Within DFT-r2SCAN, U2RuGa8 (P4/mmm) is found to have an electric field gradient Vzz at Ru of -3.46 ×10²¹ V/m², an asymmetry parameter of the electric field gradient at Ru of 0.00, an unsigned quadrupole coupling constant (QCC) of Ru of 38.4 MHz and a position of the highest-frequency peak in the ruthenium NQR spectrum of 11.5 MHz.
Within r2SCAN with spin–orbit coupling, rhombohedral Mo2Sb2O11 (#166) is found to have a r2SCAN+SOC band gap of 2.82 eV.
Within DFT-r2SCAN, tetragonal Ca2CoIn8 (#123) is found to have a Bader partial charge averaged over Ca sites of 1.28 e, a Bader partial charge averaged over Co sites of -0.46 e and a Bader partial charge averaged over In sites of -0.26 e.
Na2MgPuTe4 (P2/m) was studied in r2SCAN+rVV10, where its energy separation to the next valence band of the same spin equals 0.01 eV.
Within r2SCAN with HSE06 band edges, Mg substituting for Li in tetragonal LiBO2 (lithium metaborate) (#122) (growth conditions giving the lowest defect formation energy) (remark: further charges may be stable) is found to have a defect formation energy with EF halfway between the VBM and CBM of 1.19 eV.
Within r2SCAN+rVV10, monoclinic Hf2ZrSe6 (#12) is found to have a formation energy from the elements of -1.54 eV atom⁻¹.
Within DFT-r2SCAN, the V–InAlP2(001) interface is found to have an interfacial energy σ of -0.32 J m-2.
Within DFT-r2SCAN, Zn4Be3Si3O12S (P-43n) is found to have a largest component of the Pockels tensor of 0.66 pm/V, a maximum electro-optic figure of merit n³r of 3.53 pm/V, a maximum electro-optic figure of merit n³r/ε (ε along the field) of 0.55 pm/V and a refractive index of 1.751.
Within r2SCAN+rVV10, Ac2IrTe (R-3m) is found to have a first-neighbor distance r(Ac–Ir) of 3.03 Å and a first-neighbor distance r(Ac–Te) of 3.43 Å.
Within DFT-PBEsol, orthorhombic NdRe4Si2 (#58) is found to have an electron-phonon interaction constant λel-ph of 0.47, a proportion of the total e-ph coupling strength λ carried by the three lowest-lying branches of 12 %, a critical temperature for superconductivity with the 4f electrons treated as nonmagnetic of 0.77 K, an anisotropic-gap critical temperature with the 4f electrons treated as non-magnetic of 0.89 K, a McMillan Tc neglecting 4f magnetic moments of 0.89 K and a critical temperature Tc from the Allen–Dynes formula with the 4f electrons treated as nonmagnetic of 0.91 K.
Within DFT-HSE06, monoclinic BaCF (#12) (+1.5% shear deformation between [100] and [010]) is found to have a mean nearest-neighbour (NN) spacing of 2.188 Å, a shortest bond length from C to its first coordination sphere of 1.251 Å and a longest C bond length in the first coordination shell of 1.251 Å.
Within r2SCAN+rVV10 shifted to the HSE06 gap, Tl2CeBiS4 (P2/m) is found to have a refractive index along the b axis at 589 nm of 2.86, a principal refractive index at 589 nm (32° from a) of 2.87 and a n(589 nm) at 14° from c of 2.90.
Within DFT-r2SCAN, hexagonal V4SiC2As (#187) is found to have a stiffness coefficient c11 of 315 GPa, a stiffness coefficient c12 of 142 GPa, a stiffness coefficient c13 of 174 GPa, a stiffness coefficient c33 of 327 GPa and a stiffness coefficient c44 of 187 GPa.
Within r2SCAN with HSE06 band edges, half-Heusler ScNiSb is found to have a p-type Fermi-level pinning energy relative to the valence band maximum of -1.27 eV and an n-type doping limit below the CBM of -0.84 eV.
tetragonal SrIn2Al2 (#139) was studied in DFT-r2SCAN, where its stiffness coefficient c11 equals 70.8 GPa, its stiffness coefficient c12 equals 44.7 GPa, its stiffness coefficient c13 equals 27.0 GPa, its stiffness coefficient c33 equals 111 GPa, its stiffness coefficient c44 equals 28.6 GPa and its stiffness coefficient c66 equals 23.7 GPa.
Al on Ti's site in TiSn3O8 (Immm) (in the growth that favours it most) was studied in r2SCAN with HSE06 band edges (remark: further charges may be stable), where its formation energy E_f of the defect with charge +1 for a Fermi level at the top of the valence band equals 1.81 eV, its formation energy E_f of the defect with charge 0 for a Fermi level at the top of the valence band equals 1.68 eV and its formation energy E_f of the defect with charge -1 for a Fermi level at the top of the valence band equals 2.45 eV.
monoclinic Hg2Cr2O8·H2O (#15) was studied in r2SCAN+rVV10, where its unsigned quadrupole coupling constant (QCC) of H equals 0.261 MHz and its position of the highest-frequency peak in the hydrogen NQR spectrum equals 0.204 MHz.
Within DFT-r2SCAN, tetragonal BaCu4TiO(PO4)4 (#90) (T = 300 K) is found to have a κ_lat of 2.7 W m-1 K-1, a kL (no isotope scattering) of 2.7 W m-1 K-1, a κL at 100 nm grain size of 2.2 W m-1 K-1, a lattice contribution to the thermal diffusivity of 1.2 mm²/s, a heat capacity at constant volume (Cv) of 2.29 MJ/(m³ K) and a heat-capacity-weighted anharmonic phonon linewidth as a percentage of frequency of 1.5.
monoclinic TlBS3 (#14) was studied in DFT-r2SCAN, where its magnetic moment equals 0.00 μB/atom.
monoclinic Au6Sn2Si (#14) was studied in DFT-r2SCAN, where its unscreened plasma frequency equals 4.16 eV, its Fermi-surface rms average of vF equals 6.00 ×10⁵ m/s, its λ × ρ0 equals 18.6 ×10⁻¹⁶ Ω m², its plasma frequency along the direction where it is lowest equals 4.00 eV, its highest plasma frequency ωp in any direction equals 4.40 eV and its resistivity–mean free path product along the best axis equals 16.6 ×10⁻¹⁶ Ω m².
monoclinic HfTaSeTe3 (#6) (under biaxial strain of +2% in the (001) plane, other dimensions fixed) was studied in HISS, where its mean density of states in a window of roughly ±0.2 eV centred on EF equals 0.339 states/eV per atom.
tetragonal NiPdCu4 (#123) was studied in DFT-r2SCAN, where its unscreened Drude plasma frequency ħω_p equals 5.94 eV, its negative of the ratio of the real to the imaginary part of the permittivity at 633 nm equals 0.59, its fraction of incident sunlight absorbed by an opaque specimen equals 32 %, its visible light transmittance of a 10 nm film equals 26 %, its width of the energy range where the principal components of Re ε differ in sign equals 0.00 eV and its mean ε2 over 800–2500 nm (interband only, no Drude term) equals 34.
O vacancy migration in cubic Gd3Sc5O12 (#230) (ion charge: -2, path: the easiest) was studied in HSE06 on a learned potential's paths, where its migration barrier equals 0.33 eV.
monoclinic MgZn2V3O8 (#12) was studied in r2SCAN+U, where its ratio of bulk modulus to shear modulus equals 3.71, its longitudinal elastic wave velocity (vl) equals 7.01 km/s, its transverse elastic wave velocity vt equals 3.12 km/s, its Debye-averaged speed of sound equals 3.52 km/s, its ΘD equals 479 K and its minimum lattice contribution to the thermal conductivity equals 1.5 W m-1 K-1.
monoclinic Cs5Re3S7 (#8) was studied in r2SCAN+rVV10, where its energy above hull (E_hull) equals 0.0 meV atom⁻¹, its cohesive energy (E_coh) equals 4.38 eV atom⁻¹, its crystallographic density Dx equals 5.26 g/cm3 and its ΔHf (incl. SOC) equals -1.071 eV atom⁻¹.
monoclinic C19H13N (#15) was studied in r2SCAN+rVV10, where its n(C 2p) per atom summed over filled states equals 2.8, its occupied C 2p band centre relative to the VBM equals -5.21 eV, its n(H 1s) per atom summed over filled states equals 0.7, its occupied H 1s band centre relative to the VBM equals -6.31 eV, its n(N 2p) per atom summed over filled states equals 3.6 and its occupied N 2p band centre relative to the VBM equals -4.11 eV.
Within r2SCAN+D3(BJ), monoclinic SbP3S2Se4 (#8) is found to have a volume per atom of 23.2 Å³ per atom.
monoclinic Ni3CoTe8 (#12) was studied in r2SCAN+rVV10, where its interband imaginary permittivity ε″ at 3 eV equals 9.6 and its interband imaginary permittivity ε″ at 5 eV equals 6.0.
monoclinic Ag2ScNpO6 (#14) was studied in DFT-r2SCAN, where its electric field gradient Vzz at Ag equals -4.19 ×10²¹ V/m², its asymmetry parameter of the electric field gradient at Ag equals 0.78, its electric field gradient Vzz at Sc equals 0.40 ×10²¹ V/m², its asymmetry parameter of the electric field gradient at Sc equals 0.60, its unsigned quadrupole coupling constant (QCC) of Sc equals 2.13 MHz and its position of the highest-frequency peak in the scandium NQR spectrum equals 0.439 MHz.
monoclinic Cu3In2GaTe6 (#5) was studied in DFT-HSE06, where its magnetic moment equals 0.00 μB/atom.
orthorhombic YPt3O6 (#65) was studied in DFT-HSE06, where its max abs(m) in Pt atomic spheres equals 0.28 Bohr magnetons.
tetragonal PbCaF4 (#123) was studied in DFT-PBEsol, where its volume per atom equals 15.1 Å³ per atom.